Calculated properties

Calculations on GdI4 in C2/m with r2SCAN+rVV10 yield an in-plane electron effective mass of 1.1 m_e, a conduction-band density-of-states effective mass of 3.9 m_e, a 300 K effective density of conduction-band states N_C of 1.9e+20 cm^-3, a spacing of the two lowest conduction bands in the spin channel of the CBM of 0.57 eV, an effective mass of a hole (m*_h) of 3.6 m_e and an in-plane effective mass of holes of 5.0 m_e. Calculations on hexagonal InBeLa3S7 in P63, No. 173 with DFT-r2SCAN yield a mean Bader basin volume V_Bader of La of 21.3 Å3, a mean Bader basin volume V_Bader of Be of 2.1 Å3, a mean Bader basin volume V_Bader of In of 14.0 Å3 and a mean Bader basin volume V_Bader of S of 28.6 Å3. With DFT-r2SCAN, we obtain for tetragonal IrScGe in P4/nmm, No. 129 a reflection dip wavelength λ_dip of 670 nm and a reflectivity at the dip wavelength of 37 %. Calculations on Hf3Te4S2 in P3m1 with r2SCAN+rVV10 yield a 11 component of the elastic stiffness tensor in Voigt notation of 99.8 GPa, a 12 component of the elastic stiffness tensor in Voigt notation of 19.3 GPa, a 13 component of the elastic stiffness tensor in Voigt notation of 9.7 GPa, a 33 component of the elastic stiffness tensor in Voigt notation of 35.7 GPa, a 44 component of the elastic stiffness tensor in Voigt notation of 11.7 GPa and a 14 component of the elastic stiffness tensor in Voigt notation of 3.6 GPa. With DFT-r2SCAN, we obtain for tetragonal Pt5Pd4Ge4 in I4/m, No. 87 a Pd 4d partial density of states at the Fermi level per eV per Pd atom of 0.26, a Pt 5d partial density of states at the Fermi level per eV per Pt atom of 0.35, a Ge 4s partial density of states at the Fermi level per eV per Ge atom of 0.084 and a Ge 4p partial density of states at the Fermi level per eV per Ge atom of 0.30. Calculations on tetragonal Ni4Fe5 in I4/mmm, No. 139 with DFT-r2SCAN yield a DOS(E_F) of 0.75 per eV per atom. Calculations on Ca3Au4In2 in C2/m with DFT-r2SCAN yield a lightness in the CIE L*a*b* color space of 81, an a* value of -5, a CIE 1976 b* coordinate of 2 and a colour coordinate C* (CIELAB) of 5. With DFT-r2SCAN, we obtain for monoclinic NpLi2Na2O4 in C2/m, No. 12 an atomization energy per atom of 4.74 eV atom⁻¹, a theoretical density of 5.01 g/cm3 and a heat of formation with spin-orbit effects included of -2.405 eV atom⁻¹. Calculations on In4Ga3AlP8 in P-4m2 with DFT-PBEsol (remark: doubtful) yield a static k value of 13. With r2SCAN+rVV10, we obtain for I41md NbAs(001) on I41/amd TiO2(112) a shortest distance across the interface of 2.09 Å. In the lab, Ag10Ge3S11 (monoclinic, Cc) shows a density of 5.434 g/cm³ (calculated from lattice parameters, X-ray). With DFT-r2SCAN, we obtain for triclinic Ag10Ge3S11 in P-1, No. 2 an energy above hull (E_hull) of 1 meV per atom, an atomization energy per atom of 3.30 eV atom⁻¹ and a theoretical density of 5.43 g/cm3. With r2SCAN+rVV10, we obtain for triclinic C11H14N4 in P-1, No. 2 an energy above hull (E_hull) of 170 meV per atom, an atomization energy per atom of 4.77 eV atom⁻¹ and a theoretical density of 1.37 g/cm3. Calculations on hexagonal Rh6WV in P-6m2, No. 187 with DFT-r2SCAN yield an absorption cross section per unit volume of a small sphere in water from 400 to 700 nm of 5.2 μm²/μm³ and an absorption cross section per unit volume of a small sphere in water from 700 to 1350 nm of 2.3 μm²/μm³. Calculations on the monoclinic Au2CuF8 (010) surface in P21/c, No. 14 (top layer F, then Au, from the bulk band edges) with DFT-r2SCAN yield an E_vac − E_VBM of 9.2 eV. Calculations on tetragonal Pt4La2LiGe3 in P-4m2, No. 115 with DFT-r2SCAN yield a real part of the dielectric function at 633 nm of -1.1 and an optical dielectric constant (imaginary part, 633 nm) of 13. Calculations on a Ta_Hf-Si_Hf pair in ZrHfO4 in Pc, No. 7 (an ordered alloy) with PBE0 (remark: some electrons of Si_Hf–Ta_Hf(-4) may be the host's own; Si_Hf–Ta_Hf(-4) may not be converged; some electrons of Si_Hf(-2) may be the host's own) yield an association energy (isolated defects minus complex) for (Si_Hf–Ta_Hf)′′′′ from Si_Hf′′ + Ta_Hf′′ of -0.15 eV.